crystal	symmetry	method	result
Cs5GaAs2	R-3m, No. 166	DFT-HSE06	calculated Eg 0.00 eV
La3AuZn2	P4/mmm	DFT-r2SCAN	L* (CIELAB colour) 83; a* value -4; b* value 2; CIELAB chroma 5